{"compound": "FeY6Ge2", "space_group": "P-62m, No. 189", "method": "r²SCAN", "energy above hull (E_hull) [meV per atom]": 65, "cohesive energy [eV/atom]": 4.61, "electronic density of states at the Fermi level N(EF) [per eV per atom]": 0.48, "bare Sommerfeld coefficient [mJ/(mol K²)]": 10.17, "ρ [g/cc]": 5.28}
{"compound": "glassy 33.3In2O3–32HfO2–18.7ZnO–16SnO2 (mol%)", "method": "r²SCAN+rVV10", "remark": "a learned potential made the glass", "phonon entropy at 300 K [k_B per atom]": 2.66, "zero-point energy [meV per atom]": 62.2}
{"compound": "Ag5Mg3", "space_group": "P4/mmm, No. 123", "method": "r²SCAN", "energy above hull (E_hull) [meV per atom]": 13, "cohesive energy [eV/atom]": 2.59, "electronic density of states at the Fermi level N(EF) [per eV per atom]": 0.28, "bare Sommerfeld coefficient [mJ/(mol K²)]": 5.36, "ρ [g/cc]": 7.16}
{"compound": "Er4Na5Si4O16F", "space_group": "I-4, No. 82", "method": "r²SCAN", "phonon entropy Sph(50 K) [J/(mol K)]": 36, "phonon entropy Sph(100 K) [J/(mol K)]": 153, "phonon entropy Sph(200 K) [J/(mol K)]": 396, "phonon entropy Sph(298 K) [J/(mol K)]": 597, "phonon entropy Sph(600 K) [J/(mol K)]": 1032, "phonon entropy Sph(1000 K) [J/(mol K)]": 1389}
{"compound": "Ga2B4N3P3", "space_group": "C222, No. 21", "method": "PBEsol", "lowest Γ-point phonon frequency excluding acoustic modes (imaginary reported as negative) [cm⁻¹]": 119.2, "orientation-averaged linear thermal expansion coefficient αL(300 K) [ppm/K]": 4.630, "Grüneisen coefficient at a temperature of 300 K": 1.028, "Cp at 300 K [J/(mol K)]": 190.8, "entropy (298.15 K) [J/(mol K)]": 153.7}
{"compound": "AlAgCo2", "space_group": "P-6m2, No. 187", "method": "PBEsol+DMFT", "electronic heat capacity coefficient [mJ/(mol K²)]": 21.404}
{"compound": "Sc3Cu2Si4", "space_group": "C2/m", "method": "r²SCAN", "energy above hull (E_hull) [meV per atom]": 17, "cohesive energy [eV/atom]": 4.95, "electronic density of states at the Fermi level N(EF) [per eV per atom]": 0.26, "bare Sommerfeld coefficient [mJ/(mol K²)]": 5.58, "ρ [g/cc]": 4.35}
{"compound": "NiCo4", "space_group": "Immm, No. 71", "system": "+0.8% biaxial strain in the (100) plane", "method": "PBEsol+DMFT", "electronic heat capacity coefficient [mJ/(mol K²)]": 82.35}
{"compound": "Pd6VTa", "space_group": "P4/mmm, No. 123", "method": "r²SCAN", "energy above hull (E_hull) [meV per atom]": 4, "cohesive energy [eV/atom]": 5.04, "electronic density of states at the Fermi level N(EF) [per eV per atom]": 0.34, "bare Sommerfeld coefficient [mJ/(mol K²)]": 6.32, "ρ [g/cc]": 12, "ΔHf (incl. SOC) [eV/atom]": -0.386}
{"compound": "Rh4AuGa3", "space_group": "P4/mmm", "method": "r²SCAN", "energy above hull (E_hull) [meV per atom]": 50, "cohesive energy [eV/atom]": 4.72, "electronic density of states at the Fermi level N(EF) [per eV per atom]": 0.42, "bare Sommerfeld coefficient [mJ/(mol K²)]": 7.92, "ρ [g/cc]": 11.99, "ΔHf (incl. SOC) [eV/atom]": -0.507}
{"compound": "Er4Ba3O9", "space_group": "R32, No. 155", "method": "r²SCAN", "phonon entropy Sph(50 K) [J/(mol K)]": 61, "phonon entropy Sph(100 K) [J/(mol K)]": 160, "phonon entropy Sph(200 K) [J/(mol K)]": 331, "phonon entropy Sph(298 K) [J/(mol K)]": 459, "phonon entropy Sph(600 K) [J/(mol K)]": 715, "phonon entropy Sph(1000 K) [J/(mol K)]": 914}
{"compound": "GaPd4Ba2As3", "space_group": "P-4m2, No. 115", "method": "r²SCAN", "energy above hull (E_hull) [meV per atom]": 74, "cohesive energy [eV/atom]": 4.01, "electronic density of states at the Fermi level N(EF) [per eV per atom]": 0.61, "bare Sommerfeld coefficient [mJ/(mol K²)]": 14.5, "ρ [g/cc]": 7.84}
{"compound": "VGaSc2O6", "space_group": "R3, No. 146", "method": "r²SCAN+U", "heat capacity Cv at 50 K [J/(mol K)]": 15, "heat capacity Cv at 100 K [J/(mol K)]": 62, "heat capacity Cv at 200 K [J/(mol K)]": 146, "heat capacity Cv at 298 K [J/(mol K)]": 190, "heat capacity Cv at 600 K [J/(mol K)]": 232, "heat capacity Cv at 1000 K [J/(mol K)]": 243}
{"compound": "Cu4PtZr", "space_group": "F-43m, No. 216", "method": "r²SCAN", "energy above hull (E_hull) [meV per atom]": 0.0, "cohesive energy [eV/atom]": 4.92, "electronic density of states at the Fermi level N(EF) [per eV per atom]": 0.24, "bare Sommerfeld coefficient [mJ/(mol K²)]": 3.48, "ρ [g/cc]": 11.16, "ΔHf (incl. SOC) [eV/atom]": -0.429}
{"compound": "Hf6C3O2N", "space_group": "C2/m", "method": "r²SCAN", "energy above hull (E_hull) [meV per atom]": 70, "cohesive energy [eV/atom]": 7.75, "electronic density of states at the Fermi level N(EF) [per eV per atom]": 0.23, "bare Sommerfeld coefficient [mJ/(mol K²)]": 6.5, "ρ [g/cc]": 13.13, "ΔHf (incl. SOC) [eV/atom]": -1.787}
{"compound": "Zn4Y3Ge4", "space_group": "Immm, No. 71", "method": "r²SCAN", "energy above hull (E_hull) [meV per atom]": 47, "cohesive energy [eV/atom]": 3.67, "electronic density of states at the Fermi level N(EF) [per eV per atom]": 0.25, "bare Sommerfeld coefficient [mJ/(mol K²)]": 6.6, "ρ [g/cc]": 6.44}
{"compound": "Ag2GeTeS2", "space_group": "Imm2, No. 44", "method": "r²SCAN, harmonic", "ω_upper/ω_lower of the lowest phonon gap (r2SCAN, 1 if none)": 1.12, "r2SCAN zero-point vibrational energy [meV per atom]": 28.4, "harmonic vibrational entropy at 298 K from r2SCAN [J/(mol K)]": 248.4}
{"compound": "SnCo2Sc2", "space_group": "C2/c, No. 15", "method": "r²SCAN", "energy above hull (E_hull) [meV per atom]": 94, "cohesive energy [eV/atom]": 4.52, "electronic density of states at the Fermi level N(EF) [per eV per atom]": 0.45, "bare Sommerfeld coefficient [mJ/(mol K²)]": 5.35, "ρ [g/cc]": 6.27, "ΔHf (incl. SOC) [eV/atom]": -0.363}
{"compound": "Al2CaSb2O7", "space_group": "R32, No. 155", "method": "r²SCAN", "phonon entropy Sph(50 K) [J/(mol K)]": 22, "phonon entropy Sph(100 K) [J/(mol K)]": 70, "phonon entropy Sph(200 K) [J/(mol K)]": 163, "phonon entropy Sph(298 K) [J/(mol K)]": 242, "phonon entropy Sph(600 K) [J/(mol K)]": 416, "phonon entropy Sph(1000 K) [J/(mol K)]": 560}
{"compound": "Pt2AuGa", "space_group": "P4/mmm", "method": "r²SCAN", "energy above hull (E_hull) [meV per atom]": 84, "cohesive energy [eV/atom]": 4.75, "electronic density of states at the Fermi level N(EF) [per eV per atom]": 0.11, "bare Sommerfeld coefficient [mJ/(mol K²)]": 1.04, "ρ [g/cc]": 17.58, "ΔHf (incl. SOC) [eV/atom]": -0.331}
{"compound": "W2Sc5C7", "space_group": "Cmmm, No. 65", "method": "r²SCAN", "energy above hull (E_hull) [meV per atom]": 0.0, "cohesive energy [eV/atom]": 6.96, "electronic density of states at the Fermi level N(EF) [per eV per atom]": 0.20, "bare Sommerfeld coefficient [mJ/(mol K²)]": 6.4, "ρ [g/cc]": 6.39, "ΔHf (incl. SOC) [eV/atom]": -0.573}
{"compound": "Sn3SiO8", "space_group": "Cmmm, No. 65", "method": "PBEsol", "lowest Γ-point phonon frequency excluding acoustic modes (imaginary reported as negative) [cm⁻¹]": 118.3, "orientation-averaged linear thermal expansion coefficient αL(300 K) [ppm/K]": 3.955, "Grüneisen coefficient at a temperature of 300 K": 0.911, "Cp at 300 K [J/(mol K)]": 215.9, "entropy (298.15 K) [J/(mol K)]": 192.8}
{"compound": "ZrWCoSi2", "space_group": "I-4m2", "system": "-1.5% biaxial strain in the (001) plane", "method": "PBEsol+DMFT", "electronic heat capacity coefficient [mJ/(mol K²)]": 24.135}
{"compound": "AgTlCsTe2", "space_group": "C2/m, No. 12", "method": "r²SCAN+rVV10", "energy above hull (E_hull) [meV per atom]": 99, "cohesive energy [eV/atom]": 2.76, "electronic density of states at the Fermi level N(EF) [per eV per atom]": 0.15, "bare Sommerfeld coefficient [mJ/(mol K²)]": 1.80, "ρ [g/cc]": 5.88, "ΔHf (incl. SOC) [eV/atom]": -0.486}